First-principles data

Calculations on Fe1 Nb1 V1 [Imma] with hybrid DFT (HSE06) yield a D(E) averaged from about 0.2 eV below to about 0.2 eV above EF of 0.485 states/eV per atom, a GH of 78.17 GPa, a VRH Young's modulus of 211.4 GPa, a Poisson's ratio (Voigt–Reuss–Hill average) of 0.352, a vL (polycrystal) of 6.480 km/s and a transverse sound velocity vt of the polycrystalline aggregate of 3.095 km/s.
Calculations on Ga1 Ni4 Sc1 [Cmmm] with DFT (LDA) yield a D(E) averaged from about 0.2 eV below to about 0.2 eV above EF of 0.588 states/eV per atom.
Calculations on Ag1 Au1 Bi8 [C222] (fixed AgAuSn₈ cell) with DFT (r2SCAN) (remark: doubtful) yield a D(E) averaged from about 0.2 eV below to about 0.2 eV above EF of 0.428 states/eV per atom.
With r²SCAN+rVV10, we obtain for Mo1 S1 Te1 [R-3m] (fixed TiSTe cell) a D(E) averaged from about 0.2 eV below to about 0.2 eV above EF of 0.382 states/eV per atom.